First-principles data

[HSE06] GaNpSn2Br8 (space group P2/m, No. 10): theoretical least direct gap = 2.95 eV
[r²SCAN] TaIr (space group P21/m, No. 11), 193Ir Mössbauer effect: isomer shift against Ir metal (Ir) = 1.14 mm/s
[r²SCAN] YScPtAu (space group P4mm, No. 99): states at Fermi level with spin-orbit coupling = 0.59 per eV per atom
[HSE06] CuTi2Te4 (space group I41/amd, No. 141), In incorporated on the Cu sublattice (InCu), 1 out of 4 (remark: doubtful: the cells may be in different spin or electronic states, so their differences needn't come from the stated change): density of states within about 0.4 eV of the Fermi level = 0.160 states/eV per atom, spin polarisation near the Fermi level = 57.15 %, net spin moment of the cell = 6.014 μB, largest spin moment on one atom = 0.946 μB
[r²SCAN] Nb2Zn3Al3 (space group Pmmm, No. 47) (remark: metallic, and in good metals electrons carry most of the heat): bulk over shear modulus = 1.48, longitudinal sound speed = 6.39 km/s, transverse sound speed = 3.81 km/s, mean sound speed = 4.22 km/s, Debye temperature = 507 K, minimum lattice thermal conductivity = 1.3 W/(m K)
[r²SCAN] Ca5(PO4)3F (space group P63/m): harmonic heat capacity per volume at 298 K by r2SCAN = 2.33 MJ/(m³·K)
[HSE06+SOC] Sc2TeO6 (space group P321), electrons: Seebeck coefficient at 600 K (doping 1e+18 per cm³) = -574 μV/K, Seebeck coefficient at 600 K (doping 1e+19 per cm³) = -376 μV/K, Seebeck coefficient at 600 K (doping 1e+20 per cm³) = -189 μV/K, Seebeck coefficient at 600 K (doping 1e+21 per cm³) = -64 μV/K
[r²SCAN] Rb3EuSi2O7 (space group P63/mmc, No. 194): site moments (Eu) = 5.95 μB
[r²SCAN] MgNb2O6 (space group Pbcn, No. 60), (1 1 0) facet: surface energy = 1.1 J/m2
[r²SCAN] MgSe (space group R3m): theoretical smallest direct gap = 3.348 eV; vs experimental value: MgSe (zinc blende, F-43m): band gap 4.05 eV (300 K)
[r²SCAN] FeCoIrGa (space group F-43m, No. 216): electrons per atom (filled shells, Ga 4s) = 1.2, band centre from the Fermi level (filled shells, Ga 4s) = -8.07 eV, electrons per atom (filled shells, Ga 4p) = 2.6, band centre from the Fermi level (filled shells, Ga 4p) = -4.50 eV
[r²SCAN] PtAg4Au3 (space group C2/m, No. 12): elastic constant (C44) = 35.5 GPa, elastic constant (C55) = 31.5 GPa, elastic constant (C66) = 29.4 GPa, elastic constant (C15) = 12.0 GPa, elastic constant (C25) = -6.8 GPa, elastic constant (C35) = -8.7 GPa
[r²SCAN+rVV10 and r²SCAN] BaSr2CaSb2O (space group I4mm): strongest Raman line = 100 cm-1, strongest Raman line percent of area = 22, strongest Raman line efficiency = 380 ×10⁻⁹ per cm per sr, total Raman efficiency = 1700 ×10⁻⁹ per cm per sr, mean electronic permittivity = 7.52
[r²SCAN+rVV10] CdZnMn2Te4 (space group I-42m, No. 121): bulk modulus = 45 GPa
[r²SCAN with HSE06 band edges] Na2BeSiO4 (space group P21/c), Pm on Na's site, site 4e at 0.0 0.21 0.11, in the growth that favours it most (remark: further charges may be stable): formation energy with Fermi level at valence band top (charge +2) = -6.79 eV, formation energy with Fermi level at valence band top (charge +1) = -1.43 eV, formation energy with Fermi level at valence band top (charge 0) = 4.87 eV
[r²SCAN] cubic RuTe2, at a temperature of 300 K: cubic forces at classical thermal displacements percent of harmonic = 12, four phonon percent of heat carrying phonons scattering = 5, tunnelling percent of conductivity = 2